Simulation summary

Q: What does r2SCAN+rVV10 shifted to the HSE06 gap give for β-cuprous aluminum tetrachloride?
A: The lowest photon energy with direct absorption coefficient α_dir ≥ 1 μm⁻¹ is 4.83 eV, the calculated onset–gap separation (E_onset − E_gap) is 0.22 eV, the lowest photon energy with direct absorption coefficient α_dir ≥ 10 μm⁻¹ is 6.06 eV, the optical absorption coefficient for vertical transitions at a wavelength of 589 nm is 0.00 per μm and the ideal PCE at 0.5 μm absorber thickness (direct transitions only) is 0.0 %.

Task: estimate the rVV10 result for a nanosheet of orthorhombic NaH3O2 (Pbca, no. 61) (1 layer).
Answer: cleavage energy Ecl 0.39 J m-2

Task: estimate the r2SCAN+rVV10 result for tetragonal SrEuCl4 (P4/mmm, no. 123).
Answer: conduction-band effective mass parallel to the ab plane 0.64 m_e and electron effective mass along c 0.95 m_e

In experiments on LaNi5 (P6/mmm), the C33 is 230 GPa (hexagonal) and the C44 is 59.9 GPa (hexagonal).
Task: estimate the rVV10 result for CaCu5-type LaNi5 (P6/mmm).
Answer: elastic constant C33 255 GPa, elastic constant C44 60.3 GPa and elastic constant C66 46.8 GPa

Q: What does HSE06 give for Ga on S's site in Y3GaS6 (Cmc21) (site 4a at 0 0.46 0.77) (remark: further charges may be stable)?
A: The E(0/-) - E_VBM is 2.29 eV, the E_CBM - E(0/-) is 0.80 eV, the E(-/2-) - E_VBM is 2.75 eV and the E_CBM - E(-/2-) is 0.34 eV.

Q: What does r2SCAN give for cubic ErRuGa3 (Pm-3m, no. 221) (remark: 4f levels left out)?
A: The calculated E_gap is 0.00 eV.

Task: estimate the r2SCAN+rVV10 with HSE06 band edges result for Fddd TiSi2(001) on P-4m2 Ga2AsP(001) [zincblende (100)] (remark: this method failed a lab check: a barrier's change between two metals on one substrate).
Answer: Schottky barrier to the conduction band 1.11 eV and Schottky barrier to the valence band 0.65 eV

Q: What does rev-vdW-DF2 give for SrGa2Se2Te2 (Cccm)?
A: The E_f is -0.92 eV/atom.